Computed values

crystal  symmetry  case  lab value  method  remark  result
struvite (NH4MgPO4·6H2O)  -  -  -  r2SCAN+rVV10  -  dNN(H–O) 0.98 Å; dNN(N–H) 1.02 Å; dNN(P–O) 1.54 Å; dNN(Mg–O) 2.04 Å
NiVO4  No. 63  neutral point defect Vac_O, O-rich limit  -  r2SCAN+U  -  E_f -0.17 eV
Zn3Al9S16  No. 160  -  -  r2SCAN meta-GGA  -  absorption cross section per particle volume (C_abs/V) for a small sphere immersed in water, 400 to 700 nm 0.74 μm²/μm³; absorption cross section per particle volume (C_abs/V) for a small sphere immersed in water, 700 to 1350 nm 3.7 μm²/μm³
NaMn(SeO4)2  No. 12  -  -  r2SCAN meta-GGA  -  calculated min. direct gap 1.11 eV
Fe2Ir4Pt3  No. 12  at the lattice parameters of Fe2Ir4Ni3  -  HSE06 hybrid DFT  -  calculated E_gap 0.00 eV
Ni4Au  R-3m  -  -  DFT (PBEsol)  -  lowest optical-branch frequency at the BZ center (negative for an imaginary mode) 58.28 cm⁻¹
K3AgHf3S8  No. 166  -  -  r2SCAN meta-GGA  -  energy above the convex hull 67 meV atom⁻¹; cohesive energy 4.76 eV atom⁻¹; density 4.64 g/cm3; formation energy E_f calculated with spin–orbit coupling (SOC) -1.550 eV atom⁻¹
Th7Ru3  No. 186  -  -  r2SCAN meta-GGA  -  shear modulus μ 23.8 GPa; Young's modulus E 64.8 GPa; ν 0.36; density 11.8 g/cm3; bulk modulus B 77.4 GPa; AU 0.08
Ba2Rh2Sn  No. 15  -  -  r2SCAN meta-GGA  -  C46 1.9 GPa
Cs2AgVS4  No. 70  -  -  optB88-vdW  -  formation enthalpy -1.11 eV atom⁻¹
B2 barium telluride(1 1 0) surface  -  top layer BaTe, then BaTe, from the bulk band edges  BaTe (cubic, Fm-3m): surface electron affinity 1.43 eV (298 K)  r2SCAN+rVV10  -  CBM depth below vacuum 2.83 eV
V2TeO7  No. 19  -  -  derived from HSE06, and from the study of self-trapping (r2SCAN, with the carrier's self-interaction removed), with any spin-orbit correction  -  calculated energy gap, corrected for any spin-orbit coupling, minus the depth of the self-trapped hole (STH) state measured from the VBM 1.61 eV
LuScTa2O8  No. 3  -  -  HSE06+BSE  doubtful  lowest direct exciton binding energy 0.886 eV; lowest dipole-allowed exciton energy 5.191 eV; index of refraction at 589 nm (excitons included) 2.161
TaRh5Ga4  No. 123  -  -  r2SCAN meta-GGA  -  D(EF) 0.33 per eV per atom
YBiI6  No. 5  -  -  r2SCAN+rVV10  -  shear modulus μ 6.8 GPa; Young's modulus E 17.0 GPa; ν 0.25; density 5.12 g/cm3; bulk modulus B 11.4 GPa; AU 0.38
NiPtAl2  No. 123  -  -  r2SCAN meta-GGA  -  Bader volume averaged over Ni sites 17.6 Å3; Bader volume averaged over Pt sites 23.5 Å3; Bader volume averaged over Al sites 5.6 Å3